Pt3Se8 (space group R-3)
functional: GFN1-xTB (tight binding)
unit cell volume (hexagonal axes): 631.6 Å³
number of atoms in the cell: 33
volume per atom: 19.14 Å³

tetragonal CdAl2S4 (space group P-42m, no. 111)
functional: DFT-PBEsol
cell volume V: 154.0 Å³
number of formula units Z: 1

arsenolite (As4O6)
functional: DFT-r2SCAN
volume of the unit cell (80 atoms): 1414 Å³

MgTi2CSn (space group P4/mmm)
functional: DFT-HSE06
unit cell volume: 77.20 Å³
number of atoms in the cell: 5

Ba2NiPdO6 (space group P3m1)
functional: DFT-r2SCAN
remark: doubtful
volume of the unit cell: 140.8 Å³
number of formula units Z: 1

orthorhombic V2CSn (space group Ama2, no. 40)
functional: DFT-PBEsol
conventional cell volume (Z = 4): 250.0 Å³

Ga2AlSb3 (space group I-4m2)
functional: PET-MAD-S 1.6+D3(BJ) (machine-learned potential)
unit-cell volume: 343.7 Å³
number of formula units Z: 2

hexagonal Ca2Rh12Si7 (space group P-6, no. 174)
functional: DFT-r2SCAN
conventional cell volume: 308.3 Å³
number of formula units Z: 1

rhombohedral Cd2SeTe (space group R3m, no. 160)
functional: DFT (LDA)
cell volume V (hexagonal axes): 365.8 Å³
number of formula units Z: 3
volume per atom: 30.48 Å³

orthorhombic NiRuO2(OH)2 (space group Fdd2, no. 43)
functional: r2SCAN+U
cell volume (64 atoms): 527.4 Å³

monoclinic Cs3LaAc2O6 (space group C2/m, no. 12)
functional: DFT-r2SCAN
unit-cell volume (Z = 2): 535.9 Å³

cubic Cs2CeCl6 (space group Fm-3m, no. 225)
functional: r2SCAN+rVV10
cell volume V (36 atoms): 1158 Å³